Calculated properties

According to DFT-r2SCAN, HgV2TeO8 (P21/c, no. 14) has a magnetic moment of 0.00 μB per formula unit.
According to r²SCAN+rVV10, Cs2Ag2Cd (R-3m, no. 166) has a magnetic moment of 0.29 μB/formula unit.
According to DFT-PBE, Cr3Fe5Ge3 (P3m1, no. 156) has a magnetic moment of 1.19 μB/formula unit.
According to DFT-r2SCAN, ZrTiNbO6 (P21/c, no. 14) (remark: the magnetic order is undecided) has a total magnetic moment of 1.00 μB per formula unit.
At the DFT-r2SCAN level, Sr2Cr3As2O2 (I4/mmm, no. 139) shows a net moment per formula unit of 0.00 μB.
At the HSE12s level, Co4NiPt4Cu (Cm, no. 8) (remark: another spin order may be lower) shows a magnetic moment per formula unit of 10.90 μB.
At the DFT-r2SCAN level, Sc5HfZn6 (Cmmm, no. 65) shows a total magnetic moment of 1.19 μB per formula unit.
According to r²SCAN+U, KBaMo2O6 (F-43m, no. 216) has a net magnetisation of 0.00 μB per formula unit.
According to r²SCAN+D4, Sb3Se4 (R-3m, no. 166) has a total magnetic moment of 0.00 μB per formula unit.
According to DFT-r2SCAN, VCuZn2 (P4/mmm, no. 123) has a magnetic moment of 0.00 μB per formula unit.
At the PBE+U level, TiVO4 (P21/c, no. 14) (remark: other calculations of this phase find no net moment) shows a total magnetic moment of 1.00 μB per formula unit.
At the DFT-r2SCAN level, CaSb2O4 (Pbcm) shows a net magnetic moment of 0.00 μB per formula unit.
According to DFT-r2SCAN, NbF2 (P42/mnm, no. 136) has a total spin moment of 3.0 μB per formula unit.
According to r²SCAN+U, HgMn3O6 (P2/m, no. 10) has a magnetic moment of 0.00 μB per formula unit.
According to DFT-PBE, PtNi2Cu (P3m1) (remark: another spin order may be lower) has a total magnetic moment of 1.38 μB/formula unit.
According to PBEsol+SOC, K2LiTiCl6 (P-3m1) (remark: another spin order may be lower) has a net magnetic moment of 1.0 μB per formula unit.
At the r²SCANh level, Cu16Ga7SnB8PS31 (P1) shows a net magnetic moment of 0.00 μB/formula unit.
According to DFT-r2SCAN, NdThOs3Si3 (Pmmn) (remark: 4f moments left out) has a magnetic moment of 0.00 μB per formula unit.
According to r²SCAN+U, Mn5O8 (R-3m, no. 166) has a magnetic moment per formula unit of 13.0 μB.
At the DFT-HSE06 level, Sr3MnBi2O9 (P-3m1, no. 164) (remark: another spin order may be lower) shows a net moment per formula unit of 3.30 μB.
At the DFT-r2SCAN level, Zn2GeSiAs4 (I-4, no. 82) shows a net moment per formula unit of 0.00 μB.
At the DFT-r2SCAN level, NaAgY2S4 (Imma) shows a net moment m per formula unit of 0.00 Bohr magnetons.
At the DFT (LDA) level, MnWF6 (R-3, no. 148) shows a magnetic moment of 3.00 μB per formula unit.
At the DFT-PBEsol level, CoCu3 (P-6m2, no. 187) (remark: other calculations of this phase find no net moment) shows a total spin moment of 1.50 μB per formula unit.